DFT results

According to DFT-r2SCAN, Sc$_2$Zn$_{16}$Ga (R3m) has a C11 of 171 GPa, a C12 of 61.9 GPa, a C13 of 54.0 GPa, a C33 of 193 GPa, a C44 of 62.6 GPa and a C14 of -0.5 GPa.

At the DFT-r2SCAN level, Sc$_2$GeP (Cmcm) shows a C11 of 177 GPa, a C12 of 48.4 GPa, a C13 of 75.3 GPa, a C22 of 201 GPa, a C23 of 32.6 GPa and a C33 of 183 GPa.

At the DFT-r2SCAN level, Hf2Ta2C3 (C2/m) shows a C44 of 167 GPa, a C55 of 138 GPa, a C66 of 185 GPa, a C15 of 47.3 GPa, a C25 of -11.9 GPa and a C35 of 27.7 GPa.

According to r2SCAN+rVV10, Au$_4$SnBi$_2$Sb (I4/mmm) has a C11 of 182 GPa, a C12 of 42.2 GPa, a C13 of 43.3 GPa, a C33 of 178 GPa, a C44 of 5.4 GPa and a C66 of 3.9 GPa.